Calculated properties

Formula & Symmetry & System & Method & Remark & Result \\
\hline
a-Ge–Sb–Te–Se (22 at.% Ge, 5 at.% Sb, 49 at.% Te and 24 at.% Se) & - & - & r2SCAN+rVV10 & a learned potential made the glass; this method failed its lab check; its conductivities tend to be low & thermal conductivity (Allen-Feldman, 600 K) 0.124 W/(m·K) \\
AgAuPdZr & Pmmm, No. 47 & - & LDA & - & volume 17.0 A^3/atom \\
Rh$_7$Sb$_6$Yb$_4$ & Im$\bar{3}$m, No. 229 & - & r²SCAN & - & density 10.7 g/cm3 \\
NbPV & Pnma, No. 62 & (210)-oriented surface & r²SCAN & - & γ$_{surf}$ 1.95 J/m² \\
RuZnZr$_6$ & I4/mmm, No. 139 & - & r²SCAN & - & g(E$_F$) 0.71 per eV per atom \\
amorphous Zr2Al2O7 & - & P on O's site & HSE06 & this method failed its lab check; a learned potential made the glass & σ[ε(+1/0)] over sites, level referenced to the VBM 0.50 eV; σ[ε(0/-1)] over sites, level referenced to the VBM 0.33 eV; σ[ε(+1/-1)] over sites, level referenced to the VBM 0.39 eV \\
Hg4S2SeTe & R3m & - & Stillinger-Weber (force field) & - & lowest optical phonon frequency at Γ (imaginary shown as negative) 30.70 cm^-1 \\
Au$_2$CaMgSn & I$\bar{4}$m2, No. 119 & in the SrMgAu$_2$Sn lattice & HSE06 & - & N(E) within ~0.2 eV of E$_F$ 0.436 states/eV per atom \\
Fm-3m TiN(100) on I-42d AgInSe2(110) & - & - & r2SCAN+rVV10 & - & minimum atom–atom distance between film and substrate 2.58 Å; dipole-induced potential shift at the interface -2.30 eV \\
Au5Sb & C2/m & - & r²SCAN & - & average interband dielectric loss factor ε″ over the 800–2500 nm band 52 \\
C$_{13}$H$_{12}$Br$_2$N$_4$OPb & P$\bar{1}$, No. 2 & - & r2SCAN+rVV10 & - & incompressibility 18 GPa \\
Al$_3$W & C2/m, No. 12 & - & r²SCAN & - & W–Al nearest-neighbor distance 2.57 Å; d$_{NN}$(Al–Al) 2.65 Å \\
magnesium boron nitride & P4/mmm, No. 123 & under +2.4% shear between [110] and [001] & r²SCAN & - & lowest optical phonon frequency at Γ (imaginary shown as negative) 155.5 cm^-1; Tr(κ$_L$)/3 at 300 K 16.48 W/(m·K); phonon thermal conductivity κ$_{ph}$ in the plane normal to c at 300 K 18.37 W/(m·K); c-axis phonon thermal conductivity κ$_{ph}$ at T = 300 K 12.68 W/(m·K); direction-averaged lattice contribution to the thermal conductivity at 300 K with every element isotopically pure 16.98 W/(m·K) \\
Mg2PtSi & P63/mmc & electrons & HSE06 + SOC & - & Seebeck coefficient at 300 K and a carrier concentration of 1e+18 cm⁻³ 1 μV K⁻¹; Seebeck coefficient at 300 K and a carrier concentration of 1e+19 cm⁻³ 1 μV K⁻¹; Seebeck coefficient at 300 K and a carrier concentration of 1e+20 cm⁻³ 1 μV K⁻¹; Seebeck coefficient at 300 K and a carrier concentration of 1e+21 cm⁻³ 1 μV K⁻¹ \\
La$_3$O$_7$V$_2$ & I4/mmm, No. 139 & - & mBEEF & not the ground state & net magnetic moment μ 0.41 Bohr magnetons per atom \\
AuCu$_2$Ga & I$\bar{4}$m2, No. 119 & - & r²SCAN & - & volume 13.8 A^3/atom \\
C$_2$H$_8$Cl$_2$N$_4$NiS$_2$ & Cc, No. 9 & - & r2SCAN+rVV10 & - & energy above the convex hull 126 meV/atom; cohesive energy per atom 3.92 eV per atom; density 2.00 g/cm3 \\
AlGeSc & Cmcm, No. 63 & - & r²SCAN & - & elongation of the Wulff shape 1.14; particle flatness (Wulff model) 1.08; relative area of the most exposed facet family in the Wulff construction 57 %; average surface energy of the equilibrium crystal shape 1.09 J/m²; formation energy of a 5 nm nanoparticle -0.476 eV per atom; sphericity Ψ of the equilibrium particle shape 0.90 \\
Sb$_4$Te$_3$ & R$\bar{3}$m, No. 166 & (10$\bar{1}$1)-oriented surface, outermost layer Te, subsurface Sb & r2SCAN+rVV10 & - & γ$_{surf}$ 0.51 J/m² \\
MgN$_2$Ti & R$\bar{3}$m, No. 166 & - & r²SCAN & - & net magnetic moment μ 0.00 Bohr magnetons per atom \\
FeMnNiPd & C2/m, No. 12 & - & PBEsol & doubtful & cell parameter a 4.448 Å; lattice parameter b 2.565 Å; unit-cell edge length c 16.61 Å; density 9.713 g/cm3; mean nearest-neighbour distance 2.477 Å; average distance between Fe and its 12 nearest neighbours 2.507 Å \\
CrNa$_2$Te$_4$Ti & P2/m, No. 10 & - & r²SCAN & doubtful & N(E) within ~0.2 eV of E$_F$ 0.226 states/eV per atom \\
Rb2KInBr4 & P2/m & - & r2SCAN0+SOC & - & computed energy band gap 4.76 eV \\
HfZrFeCu & F-43m & - & r²SCAN & - & Hf–Fe nearest-neighbor distance 2.78 Å; Zr–Cu nearest-neighbor distance 2.78 Å \\
Cu2MgTiSe4 & I-42m & electrons & HSE06 + SOC & - & Seebeck coefficient at 600 K and a carrier concentration of 1e+18 cm⁻³ -658 μV K⁻¹; Seebeck coefficient at 600 K and a carrier concentration of 1e+19 cm⁻³ -461 μV K⁻¹; Seebeck coefficient at 600 K and a carrier concentration of 1e+20 cm⁻³ -274 μV K⁻¹; Seebeck coefficient at 600 K and a carrier concentration of 1e+21 cm⁻³ -128 μV K⁻¹ \\
AgHf$_2$O$_8$Te & Cmmm, No. 65 & - & r²SCAN & - & electric field gradient V$_{zz}$ at Te 6.55 ×10²¹ V/m²; quadrupole asymmetry parameter for tellurium 0.59 \\
Nd$_3$Ni$_2$Sn$_7$ & Cmmm, No. 65 & - & r²SCAN & - & mean Bader basin volume V$_{Bader}$ of Nd 21.9 Å^3; mean Bader basin volume V$_{Bader}$ of Ni 16.1 Å^3; mean Bader basin volume V$_{Bader}$ of Sn 27.1 Å^3 \\
AsBiO$_5$Pb & C2/m, No. 12 & - & r2SCAN shifted to the HSE06 gap & - & n$_∞$ 2.13; ε$_{inf}$ 4.52; refractive index at 589 nm 2.19; long-wavelength birefringence 0.077; optical anisotropy Δn (589 nm) 0.087; Abbe coefficient 25 \\
FO$_5$V$_3$ & P2$_1$, No. 4 & - & r2SCAN+U & - & mean Bader basin volume V$_{Bader}$ of V 7.3 Å^3; mean Bader basin volume V$_{Bader}$ of O 11.8 Å^3; mean Bader basin volume V$_{Bader}$ of F 11.0 Å^3 \\
AgF$_6$InNi & P$\bar{3}$1c, No. 163 & T = 300 K & r2SCAN+U & - & 3rd-order/2nd-order force ratio in percent for thermal displacements with classical statistics 23; four-phonon share of heat-carrying phonon scattering in per cent 16; Wigner coherence term as a percentage of total κ$_L$ 22 \\
MnAlSiO5 & Pnnm & - & r2SCAN+U (on a learned potential's structures, which DFT didn't relax again where its forces were small, with any size correction from that potential's own relaxations) & - & copper interstitial migration energy along the most favorable pathway 2.957 eV \\
Ba$_4$CeO$_{12}$Pu$_3$ & Cm, No. 8 & - & r2SCAN+U & - & saturation magnetization 0.41 T \\